Simulation summary

When YAlN2 [P3m1] ([1-100] axis strained uniaxially by +3%) is calculated with r2SCAN meta-GGA, the average lateral strain is -0.936 %.
We ran r2SCAN meta-GGA on MgV2Se4 [C2/m] (remark: doubtful: a missing or small moment may come from starting with too little spin, or none) and found that its D(E) averaged from about 0.2 eV below to about 0.2 eV above E_F is 0.503 states/eV per atom.
We ran r2SCAN meta-GGA on Ti8PtAu3 [P4/mmm] and found that its ρλ along the worst axis is 47.3 ×10⁻¹⁶ Ω m².
When MgBe2S3 [Cc] is calculated with Boltzmann equation in r²SCAN+rVV10, the off-diagonal share of the lattice thermal conductivity at 300 K from r2SCAN Boltzmann transport is 0.89 %, the ratio of largest to smallest principal lattice thermal conductivity at 300 K from the phonon Boltzmann equation at the r²SCAN level is 1.14, the lowest directional κ_L at 300 K (r2SCAN+vdW) is 19.8 W/m-K, the mean fractional phonon linewidth at T = 300 K from r²SCAN Boltzmann transport calculations is 0.68 % and the orientation-averaged phonon thermal conductivity at 300 K from r²SCAN Boltzmann transport calculations is 20.75 W/m-K.